{"formula": "trigonal BaSrAg2Bi2", "sg": "P-3m1", "xc": "r2SCAN+rVV10", "Ba 5d projected DOS at the Fermi level (states/eV per Ba atom)": 0.002, "Sr 4d projected DOS at the Fermi level (states/eV per Sr atom)": 0.001, "Ag 4d projected DOS at the Fermi level (states/eV per Ag atom)": 0.001, "Bi 6s projected DOS at the Fermi level (states/eV per Bi atom)": 0.001, "Bi 6p projected DOS at the Fermi level (states/eV per Bi atom)": 0.010}
{"formula": "Li2Rh3B2", "sg": "Pbam", "xc": "r²SCAN", "Rh 4d projected DOS at the Fermi level (states/eV per Rh atom)": 0.24, "B 2p projected DOS at the Fermi level (states/eV per B atom)": 0.10}
{"formula": "tetragonal NdMn4Al8", "sg": "I4/mmm", "xc": "r²SCAN", "Nd 5d projected DOS at the Fermi level (states/eV per Nd atom)": 0.31, "Mn 3d projected DOS at the Fermi level (states/eV per Mn atom)": 0.54, "Al 3p projected DOS at the Fermi level (states/eV per Al atom)": 0.14}
{"formula": "tetragonal Mn6AlSi", "sg": "P4/mmm", "xc": "r²SCAN", "Mn 3d projected DOS at the Fermi level (states/eV per Mn atom)": 0.62, "Al 3p projected DOS at the Fermi level (states/eV per Al atom)": 0.17, "Si 3p projected DOS at the Fermi level (states/eV per Si atom)": 0.097}
{"formula": "orthorhombic Mg4NiIn", "sg": "Immm", "xc": "r²SCAN", "Ni 3d projected DOS at the Fermi level (states/eV per Ni atom)": 0.28, "In 5s projected DOS at the Fermi level (states/eV per In atom)": 0.066, "In 5p projected DOS at the Fermi level (states/eV per In atom)": 0.55}
{"formula": "tetragonal Sr2PdZn7", "sg": "P-4m2", "xc": "r²SCAN", "Sr 4d projected DOS at the Fermi level (states/eV per Sr atom)": 0.83, "Pd 4d projected DOS at the Fermi level (states/eV per Pd atom)": 0.17, "Zn 3d projected DOS at the Fermi level (states/eV per Zn atom)": 0.007}
{"formula": "tetragonal Sr2ScMg3Sn4", "sg": "P-4m2", "xc": "r²SCAN", "Sr 4d projected DOS at the Fermi level (states/eV per Sr atom)": 0.25, "Sc 3d projected DOS at the Fermi level (states/eV per Sc atom)": 0.98, "Sn 5s projected DOS at the Fermi level (states/eV per Sn atom)": 0.032, "Sn 5p projected DOS at the Fermi level (states/eV per Sn atom)": 0.18}
{"formula": "tetragonal La5Cu2Zn", "sg": "I4/mcm", "xc": "r²SCAN", "La 5d projected DOS at the Fermi level (states/eV per La atom)": 1.13, "La 4f projected DOS at the Fermi level (states/eV per La atom)": 0.12, "Cu 3d projected DOS at the Fermi level (states/eV per Cu atom)": 0.12, "Zn 3d projected DOS at the Fermi level (states/eV per Zn atom)": 0.014}
{"formula": "hexagonal Ta5Fe3", "sg": "P6_3/mcm", "xc": "r²SCAN", "Ta 5d projected DOS at the Fermi level (states/eV per Ta atom)": 0.78, "Fe 3d projected DOS at the Fermi level (states/eV per Fe atom)": 0.77}
{"formula": "trigonal Fe2Si3", "sg": "P-3m1", "xc": "r²SCAN", "Fe 3d projected DOS at the Fermi level (states/eV per Fe atom)": 1.18, "Si 3p projected DOS at the Fermi level (states/eV per Si atom)": 0.14}
{"formula": "orthorhombic HfTaMn", "sg": "Imma", "xc": "r²SCAN", "Hf 5d projected DOS at the Fermi level (states/eV per Hf atom)": 0.61, "Ta 5d projected DOS at the Fermi level (states/eV per Ta atom)": 0.54, "Mn 3d projected DOS at the Fermi level (states/eV per Mn atom)": 0.84}
{"formula": "rhombohedral MgAg12Al6", "sg": "R-3", "xc": "r²SCAN", "Ag 4d projected DOS at the Fermi level (states/eV per Ag atom)": 0.041, "Al 3p projected DOS at the Fermi level (states/eV per Al atom)": 0.33}